Computed values

With TASK, we obtain for monoclinic IrK2Cl2Br4 (space group C2/m) (remark: other calculations of this phase find no net moment) a net moment of 1.00 μB/formula unit.